Within r²SCAN, PdZn2 (#180) is found to have a unit cell volume (9 atoms) of 126.3 Å³.
YMo2N3 (#63) was studied in r²SCAN, where its volume of the conventional unit cell (Z = 4) equals 302.2 Å³.
zinc-blende SiGe was studied in MACE-MPA-0 (machine-learned potential), where its unit cell volume (8 atoms) equals 173.6 Å³.
NiCu2 (#139) was studied in r²SCAN, where its unit cell volume equals 66.18 Å³ and its number of formula units Z equals 2.
HfSn3O8 (#65) was studied in PBE, where its unit cell volume equals 303.8 Å³ and its number of formula units Z equals 2.
Within SevenNet-l3i5 (machine-learned potential), ScGaO3 (#161) is found to have a cell volume (hexagonal axes) of 329.8 Å³ and a number of formula units Z of 6.
ScCo5Si2 (P4/mmm) was studied in PBEsol, where its conventional cell volume equals 89.84 Å³, its number of formula units Z equals 1 and its volume per atom equals 11.23 Å³.
LaHfAu2Ga2 (#187) was studied in PBEsol, where its unit cell volume (6 atoms) equals 121.9 Å³ and its volume per atom equals 20.31 Å³.